| compound | space group | theory | result |
|---|---|---|---|
| orthorhombic ScGa<sub>2</sub> | Cmcm, #63 | DFT-r2SCAN | cell volume 220.0 Å³; number of atoms in the cell 12; volume per atom 18.33 Å³ |
| tetragonal Ni<sub>6</sub>As | P4/mmm, #123 | DFT-r2SCAN | cell volume (Z = 1) 81.83 Å³ |
| monoclinic C<sub>9</sub>H<sub>14</sub>Cl<sub>2</sub>OTi | P2<sub>1</sub>, #4 | r2SCAN+rVV10 | cell volume (Z = 2) 529.2 Å³ |
| rhombohedral Fe<sub>2</sub>(NH<sub>3</sub>)<sub>2</sub>O<sub>3</sub> | R32, #155 | DFT-r2SCAN | cell volume (hexagonal axes) 378.7 Å³; number of atoms in the cell 39; volume per atom 9.710 Å³ |
| orthorhombic Rb<sub>2</sub>K<sub>4</sub>SbBi | Amm2, #38 | MACE-MPA-0+D3(BJ) (machine-learned potential) | cell volume (Z = 2) 712.0 Å³; volume per atom 44.50 Å³ |
| rhombohedral In<sub>3</sub>Al<sub>2</sub>P<sub>5</sub> | R3m, #160 | PET-MAD-S 1.6 (machine-learned potential) | cell volume (hexagonal axes) 707.4 Å³; number of formula units Z 3 |
| tetragonal Ti<sub>5</sub>NbSb<sub>2</sub> | P-4m2, #115 | r2SCAN+rVV10 | cell volume 142.2 Å³; number of atoms in the cell 8 |
| trigonal In<sub>3</sub>Ga<sub>3</sub>As<sub>4</sub>Sb<sub>2</sub> | P3m1, #156 | DFT-PBEsol | cell volume (12 atoms) 329.1 Å³ |
| orthorhombic TaPd<sub>3</sub>Rh<sub>5</sub> | Imm2, #44 | SevenNet-l3i5 (machine-learned potential) | cell volume (Z = 2) 270.9 Å³ |
| monoclinic CsZnI<sub>3</sub> | C2/m, #12 | DFT-r2SCAN | cell volume 901.3 Å³; number of formula units Z 4 |
| InGaAl4N6 | Cm | PET-OMAD-S+D3(BJ) (machine-learned potential) | cell volume 268.1 Å³; number of atoms in the cell 24 |
| cubic ScNi | Pm-3m, #221 | DFT-PBEsol | cell volume (2 atoms) 30.42 Å³ |
| monoclinic NaOsB<sub>2</sub>O<sub>6</sub> | P2<sub>1</sub>, #4 | DFT-r2SCAN | cell volume 233.8 Å³; number of formula units Z 2 |
| rhombohedral Y<sub>4</sub>Ru<sub>2</sub>NiGa | R-3m, #166 | SevenNet-0 (machine-learned potential) | cell volume (hexagonal axes, 24 atoms) 490.0 Å³; volume per atom 20.42 Å³ |
| rhombohedral Zr<sub>2</sub>Ti<sub>2</sub>Cr<sub>3</sub>N<sub>7</sub> | R3m, #160 | DFT-PBEsol | cell volume (hexagonal axes) 404.8 Å³; number of atoms in the cell 42 |
| trigonal Cd<sub>3</sub>S<sub>2</sub>Se | P31m, #157 | DFT-r2SCAN | cell volume (Z = 2) 318.1 Å³ |